Calculated properties

## non-crystalline As₁₃Te₆₃Se₂₄
r2SCAN+rVV10 results
remark: a learned potential made the glass
c_v (harmonic, 100 K): 0.185 kJ/(kg K)
c_v (harmonic, 150 K): 0.206 kJ/(kg K)
c_v (harmonic, 200 K): 0.215 kJ/(kg K)
c_v (harmonic, 250 K): 0.220 kJ/(kg K)
c_v (harmonic, 300 K): 0.222 kJ/(kg K)
c_v (harmonic, 400 K): 0.225 kJ/(kg K)

## SrMgAu₄Zn₂ (#166)
r2SCAN results
average QTAIM atomic volume of Sr: 19.2 Å3
average QTAIM atomic volume of Mg: 5.4 Å3
average QTAIM atomic volume of Au: 26.5 Å3
average QTAIM atomic volume of Zn: 14.3 Å3